r²SCAN run on Ag2Ca3Si4 (C2/m) finished: number of electrons in occupied 4d states per Ag atom = 9.8, barycentre of the filled part of the Ag 4d band referenced to the Fermi energy = -5.63 eV, number of electrons in occupied 3p states per Si atom = 3.6, barycentre of the filled part of the Si 3p band referenced to the Fermi energy = -2.80 eV
GFN1-xTB (tight binding) run on CdPd7 (Fm-3m), ε_[110] = -2.4%, uniaxial finished: mean atomic volume = 15.9 Å^3/atom
r2SCAN+rVV10 run on Bi3Th5 (P6_3/mcm) finished: net magnetization = 0.057 T, spin polarisation P(E_F) = 30 %
HSE06 run on Al2Ag3TaTi4 (P4mm) (remark: doubtful: it includes the strain energy of another functional's geometry) finished: formation energy = -0.05 eV/atom